Simulation summary

Task: estimate the r²SCAN+rVV10 result for Pmmn CuTe(001) on P21 Te2O5(100).
Answer: shortest interatomic distance across the interface 1.92 angstrom and interface dipole Δ -3.37 eV

Q: What does r²SCAN+rVV10 give for R-3 ZnTiO<sub>3</sub>(10-14) covered by Cmcm TiSi<sub>2</sub>(010)?
A: The shortest interatomic distance across the interface is 2.04 angstrom and the interface dipole Δ is -0.51 eV.

Q: What does r²SCAN+rVV10 give for Fm-3m AgCl(110) covered by Fd-3m ScNi<sub>2</sub>(110)?
A: The shortest interatomic distance across the interface is 2.47 angstrom and the interface dipole Δ is -1.17 eV.

Task: estimate the r²SCAN+rVV10 result for R-3m Al<sub>4</sub>C<sub>3</sub>(0001) covered by Fm-3m YH<sub>2</sub>(111).
Answer: shortest interatomic distance across the interface 1.81 angstrom and interface dipole Δ -0.0410 eV

Q: What does r²SCAN+rVV10 give for Pmc2<sub>1</sub> InGaN<sub>2</sub>(110) [wurtzite (10-10)] covered by P6/mmm ScB<sub>2</sub>(11-20)?
A: The shortest interatomic distance across the interface is 1.59 angstrom and the interface dipole Δ is 0.11 eV.

Task: estimate the r²SCAN+rVV10 result for Fm-3m K<sub>2</sub>Te(111) covered by P-62m Pd<sub>2</sub>Si(0001).
Answer: shortest interatomic distance across the interface 2.66 angstrom and interface dipole Δ 2.67 eV

Task: estimate the r²SCAN+rVV10 result for P2<sub>1</sub>2<sub>1</sub>2<sub>1</sub> BaSiO<sub>3</sub>(001) covered by I4/mcm W<sub>5</sub>Si<sub>3</sub>(101).
Answer: shortest interatomic distance across the interface 2.11 angstrom and interface dipole Δ 3.16 eV

Task: estimate the r²SCAN+rVV10 result for F-43m GaAs(110) covered by Pnma Ru<sub>2</sub>Si(100).
Answer: shortest interatomic distance across the interface 2.36 angstrom and interface dipole Δ -0.373 eV

Q: What does r²SCAN+rVV10 give for P6<sub>3</sub>/mmc GaS(0001) covered by Pm-3m PdCu<sub>3</sub>(100)?
A: The shortest interatomic distance across the interface is 2.38 angstrom and the interface dipole Δ is 0.60 eV.

Task: estimate the r²SCAN+rVV10 result for P6<sub>3</sub>/mmc MoTe<sub>2</sub>(0001) covered by Imm2 SrSi<sub>6</sub>N<sub>8</sub>(110), lattice match 2.
Answer: shortest interatomic distance across the interface 2.68 angstrom

Task: estimate the r²SCAN+rVV10 result for Pm-3m LuMg(111) on P63/mmc MoSe2(0001).
Answer: shortest interatomic distance across the interface 2.72 angstrom and interface dipole Δ -1.64 eV

Task: estimate the r²SCAN+rVV10 result for R-3m CuRhO2(10-14) on Fd-3m Ag2MoO4(110).
Answer: shortest interatomic distance across the interface 1.79 angstrom

Q: What does r²SCAN+rVV10 give for P4<sub>2</sub>/mnm MgF<sub>2</sub>(110) covered by Pm-3n Mo<sub>3</sub>Ge(100)?
A: The shortest interatomic distance across the interface is 2.25 angstrom and the interface dipole Δ is 0.0477 eV.

Task: estimate the r²SCAN+rVV10 result for P4<sub>2</sub>/mnm ZnF<sub>2</sub>(110) covered by Pa-3 PdSb<sub>2</sub>(100).
Answer: shortest interatomic distance across the interface 2.83 angstrom and interface dipole Δ -1.60 eV

Task: estimate the r²SCAN+rVV10 result for F-43m InP(110) covered by Im-3m W(110).
Answer: shortest interatomic distance across the interface 2.39 angstrom and interface dipole Δ 0.51 eV

Task: estimate the r²SCAN+rVV10 result for P63/mmc Cd(0001) on I-42d AgAlS2(110).
Answer: shortest interatomic distance across the interface 2.63 angstrom and interface dipole Δ -1.17 eV

Task: estimate the r²SCAN+rVV10 result for P-3m1 SrMg<sub>2</sub>As<sub>2</sub>(0001) covered by Pnma ZrPtGe(001).
Answer: shortest interatomic distance across the interface 2.56 angstrom and interface dipole Δ 1.82 eV

Q: What does r²SCAN+rVV10 give for I4/mmm Ba<sub>2</sub>ZrS<sub>4</sub>(001) covered by I4/mmm ZrAl<sub>3</sub>(001)?
A: The shortest interatomic distance across the interface is 2.41 angstrom and the interface dipole Δ is 1.67 eV.

Q: What does r²SCAN+rVV10 give for Fm-3m CoSi2(110) on Cmc21 Bi2SiO5(100)?
A: The shortest interatomic distance across the interface is 1.65 angstrom.

Task: estimate the r²SCAN+rVV10 result for P6<sub>3</sub>/mmc Na<sub>3</sub>Sb(0001) covered by P4<sub>2</sub>/mnm TaO<sub>2</sub>(110).
Answer: shortest interatomic distance across the interface 2.25 angstrom and interface dipole Δ 1.44 eV

Task: estimate the r²SCAN+rVV10 result for P6<sub>3</sub>/mmc BN(0001) covered by Pmmn TaNi<sub>3</sub>(001).
Answer: shortest interatomic distance across the interface 2.11 angstrom and interface dipole Δ 1.23 eV

Q: What does r²SCAN+rVV10 give for P-4m2 InGaSb<sub>2</sub>(100) [zincblende (110)] covered by Fm-3m TbTe(100)?
A: The shortest interatomic distance across the interface is 3.02 angstrom.

Q: What does r²SCAN+rVV10 give for Fm-3m AgBr(111) covered by C2/m NbTe<sub>2</sub>(20-1)?
A: The shortest interatomic distance across the interface is 2.70 angstrom and the interface dipole Δ is -1.22 eV.

Task: estimate the r²SCAN+rVV10 result for P-4m2 AlGaAs<sub>2</sub>(001) [zincblende (100)] covered by Fd-3m C(100).
Answer: shortest interatomic distance across the interface 2.01 angstrom

Task: estimate the r²SCAN+rVV10 result for P-1 Fe<sub>3</sub>Al<sub>2</sub>Si<sub>3</sub>(001) covered by P-6m2 TaN(10-10).
Answer: shortest interatomic distance across the interface 1.88 angstrom and interface dipole Δ 0.91 eV

Q: What does r²SCAN+rVV10 give for P-62m SrP(10-10) covered by Pnma TiSi(210)?
A: The shortest interatomic distance across the interface is 2.28 angstrom and the interface dipole Δ is 2.12 eV.

Q: What does r²SCAN+rVV10 give for Fd-3m Si(100) covered by P6<sub>3</sub>/mmc WS<sub>2</sub>(0001)?
A: The shortest interatomic distance across the interface is 2.41 angstrom and the interface dipole Δ is -0.116 eV.

Q: What does r²SCAN+rVV10 give for I4/mmm La<sub>2</sub>O<sub>2</sub>Te(103) covered by Pm-3m PrHg(110)?
A: The shortest interatomic distance across the interface is 2.41 angstrom and the interface dipole Δ is 0.872 eV.

Task: estimate the r²SCAN+rVV10 result for I-42d MgGeP2(001) on I4/mcm Ba3TiS5(001).
Answer: shortest interatomic distance across the interface 2.34 angstrom

Task: estimate the r²SCAN+rVV10 result for R-3m NaInS<sub>2</sub>(10-14) covered by Pm-3m PdCu<sub>3</sub>(110).
Answer: shortest interatomic distance across the interface 2.25 angstrom and interface dipole Δ 0.695 eV

Task: estimate the r²SCAN+rVV10 result for C2/m TaAs2(100) on F-43m CuI(110).
Answer: shortest interatomic distance across the interface 2.39 angstrom and interface dipole Δ 0.448 eV

Q: What does r²SCAN+rVV10 give for Fm-3m CaTe(100) covered by P6<sub>3</sub>/mmc La(0001)?
A: The shortest interatomic distance across the interface is 3.45 angstrom and the interface dipole Δ is 0.65 eV.